- Zr₂N₂Po (P6₃/mmc, no. 194): Boltzmann equation in r²SCAN (remark: without scattering by electrons; metallic, and in good metals electrons carry most of the heat; the lattice part leaves out scattering by electrons, so may be too high) κL anisotropy (max/min) at 300 K from the r²SCAN phonon BTE 2.42, κ_lat along the lowest-conductivity axis (T = 300 K, BTE, r²SCAN) 5.80 W/m-K, average lattice thermal conductivity at 300 K from the Boltzmann transport equation with r2SCAN 11.31 W/m-K